1. Ti3GeC in Cmcm: PBEsol+DMFT at 600 K with a fixed double counting spectral weight on magnetic ions normalised to the total at the poorer edge of the DMFT energy gap, assigned 0 if there is no gap or a broad band sets it 0.00 %, electronic heat capacity coefficient by DMFT 9.05 mJ/(mol K²)
2. Co9Ge4B2 in I-42m: r2SCAN+DMFT at 600 K with a fixed double counting spectral weight on magnetic ions normalised to the total at the poorer edge of the DMFT energy gap, assigned 0 if there is no gap or a broad band sets it 0.00 %, electronic heat capacity coefficient by DMFT 50.7 mJ/(mol K²)
3. V3In2C in P4132: PBEsol+DMFT at 600 K with a fixed double counting spectral weight on magnetic ions normalised to the total at the poorer edge of the DMFT energy gap, assigned 0 if there is no gap or a broad band sets it 0.00 %, electronic heat capacity coefficient by DMFT 13.62 mJ/(mol K²)
4. TiNiPt6 in P4/mmm, double counting: fixed, bands: r2scan, kelvin: 600: r2SCAN+DMFT at 600 K with a fixed double counting spectral weight on magnetic ions normalised to the total at the poorer edge of the DMFT energy gap, assigned 0 if there is no gap or a broad band sets it 0.00 %, electronic heat capacity coefficient by DMFT 26.16 mJ/(mol K²)
5. Cr2GeC MAX phase in P63/mmc, double counting: fixed, bands: r2scan, kelvin: 600: r2SCAN+DMFT at 600 K with a fixed double counting spectral weight on magnetic ions normalised to the total at the poorer edge of the DMFT energy gap, assigned 0 if there is no gap or a broad band sets it 0.00 %, electronic heat capacity coefficient by DMFT 10.8 mJ/(mol K²) [observed: Cr2GeC (Cr2AlC type, P63/mmc): Sommerfeld coefficient = 26.12 mJ/(mol K²) (specific heat)]
6. Fe3CoCuAl5 in Pm, double counting: fixed, bands: r2scan, kelvin: 600: r2SCAN+DMFT at 600 K with a fixed double counting spectral weight on magnetic ions normalised to the total at the poorer edge of the DMFT energy gap, assigned 0 if there is no gap or a broad band sets it 0.00 %, electronic heat capacity coefficient by DMFT 26 mJ/(mol K²)
7. Fe3Sn6Sb in C2/m, double counting: fixed, bands: r2scan, kelvin: 600: r2SCAN+DMFT at 600 K with a fixed double counting spectral weight on magnetic ions normalised to the total at the poorer edge of the DMFT energy gap, assigned 0 if there is no gap or a broad band sets it 0.00 %, electronic heat capacity coefficient by DMFT 37 mJ/(mol K²)
8. V6InSn in Pm-3, double counting: fixed, bands: pbesol, kelvin: 600: PBEsol+DMFT at 600 K with a fixed double counting spectral weight on magnetic ions normalised to the total at the poorer edge of the DMFT energy gap, assigned 0 if there is no gap or a broad band sets it 0.00 %, electronic heat capacity coefficient by DMFT 60.0 mJ/(mol K²)